Simulation summary

## Sc6BiAs2P3 in C2/m
r2SCAN results
absorption of a small sphere in water (400 to 700 nm): 12 μm²/μm³
absorption of a small sphere in water (700 to 1350 nm): 5.0 μm²/μm³

## Zr3Sn4Sb2 in No. 5
Meep, on r2SCAN results
wire-grid extinction ratio at 365 nm: 34.2 dB
wire-grid transmittance at 365 nm: 66 %

## Na2Pd(OH)6 in No. 147
r2SCAN+rVV10 shifted to the HSE06 gap results
refractive index at long wavelengths: 1.84
electronic permittivity: 3.39
refractive index at 589 nm: 1.89
birefringence at long wavelengths: 0.048
birefringence at 589 nm: 0.053
Abbe number: 21

## La6Ge2TeSe3 in No. 12
r2SCAN+rVV10 results
unscreened plasma energy of free electrons: 3.20 eV
least unscreened plasma energy over polarisations: 3.00 eV
lowest plasmon: 11.72 eV
sunlight absorbed by an opaque piece: 65 %
daylight through a 10 nm film: 52 %
width of hyperbolic range: 0.00 eV

## Hf2Au contact on Si(100)
r2SCAN with HSE06 band edges results
remark: this method failed its lab check
electron barrier: 0.39 eV
hole barrier: 0.72 eV

## LaRu2GeP in No. 107, +2% biaxial strain in the (001) plane
r2SCAN results
lattice constant a: 4.261 Å
lattice constant c: 10.07 Å
density: 8.079 g/cm³
mean distance to the nearest neighbour: 2.553 Å
shortest distance from Ge to its first shell of neighbours: 2.472 Å
longest distance from Ge to its first shell of neighbours: 2.775 Å

## BaSr17 in No. 12
r2SCAN results
mean Bader basin volume (Ba): 53.5 Å³
mean Bader basin volume (Sr): 54.5 Å³

## Cs2LiTiCl6 in No. 164
r2SCAN results
hole mass (harmonic mean over directions): 3.988 m_e
largest spin moment on one atom: 0.863 μB

## Mo2Se3Te in No. 6, 2D sheet, 2 layers
r2SCAN+D3(BJ) results
cleavage energy: 0.43 J/m²

## Ga2TeSe in No. 2, neutral Se-on-Ga antisite (Se_{Ga}) (site 4 of 4), 32-atom cell, from the pure elements
r2SCAN+D3(BJ) results
remark: doubtful: it includes the strain energy of another functional's geometry
formation energy: 1.86 eV

## Fm-3m TiN(100) on Cmcm TlI(001)
r2SCAN+rVV10 with HSE06 band edges results
remark: this method failed a lab check: a barrier's change between two metals on one substrate
electron barrier: 0.0401 eV
hole barrier: 2.21 eV

## Tl2Nb4O11 in No. 15, (10-1)-oriented surface
r2SCAN+rVV10 results
remark: a learned potential puts a cut that couldn't be used 0.08 J/m² lower
surface semilocal electron affinity: 4.25 eV
surface semilocal ionisation energy: 6.17 eV

## wurtzite AlN in P63mc, Ga on Al's site next to interstitial H
PBE0 results
transition level above valence band (+1/-1): 3.59 eV

## amorphous silicon aluminum zinc oxide (Si0.79Al0.11Zn0.1O1.845)
r2SCAN+rVV10 results
remark: a learned potential made the glass; the cells have voids; this method failed its lab check; its conductivities tend to be low
Allen-Feldman thermal conductivity at 300 K: 0.858 W/(m K)
thermal diffusivity at 300 K: 0.489 mm²/s

## CsNdMo2O8 in P-3m1
r2SCAN results
nearest neighbours (Mo–O): 1.72 Å
nearest neighbours (Nd–O): 2.35 Å
nearest neighbours (Cs–O): 3.26 Å

## a-La2Si2O7, Si vacancy (V_{Si}), mean over sites
HSE06 results
remark: this method missed its lab check; a learned potential made the glass
vertical level above valence band (charge -3 to -4): 4.28 eV
vertical level below conduction band (charge -3 to -4): 1.55 eV
vertical level above valence band (charge -4 to -3): 0.90 eV
vertical level below conduction band (charge -4 to -3): 5.03 eV

## La2ZnPdO6 in No. 148
GW (G0W0@HSE06) results
calculated smallest direct gap: 3.648 eV

## Zr2Ru in I4/mmm
vdW-DF-cx results
formation energy: -0.41 eV per atom

## 2H delafossite CuAlO2
r2SCAN+U results
density: 5.12 g/cm³
energy above competing phases: -43 meV/atom
experimental value: CuAlO2 (rhombohedral, R-3m): density 5.104 g/cm³ (X-ray)

## Al2PBi in I-42d, C substituting for P, 1 in 8
LDA results
remark: doubtful: it includes the strain energy of another functional's geometry
substitution energy: 2.04 eV

## Rb6BiSb in No. 187
r2SCAN+rVV10 shifted to the HSE06 gap results
refractive index at long wavelengths: 2.70
electronic permittivity: 7.27
refractive index at 589 nm: 2.34
birefringence at long wavelengths: 0.211
birefringence at 589 nm: 0.347
onset of direct absorption at 1 per μm: 0.66 eV

## amorphous Ti61Al39 oxide
r2SCAN+rVV10 results
remark: a learned potential made the glass
mean Born charge (Al): 3.26 e
mean Born charge (O): -2.36 e
mean Born charge (Ti): 4.89 e

## bilayer CuC2NH2Br
r2SCAN+rVV10 results
work of separation: 0.275 J/m²
shear stiffness: 13.5 GPa/nm
gap between the layers' outermost nuclei: 1.98 Å

## interface between Cu(111) and TaSi2(0001) (C40 structure)
r2SCAN+rVV10 results
work of separation: 3.43 J/m²
work of adhesion (at most twice the metal's surface energy): 3.43 J/m²
contact angle: 32 degrees
spacing: 1.93 Å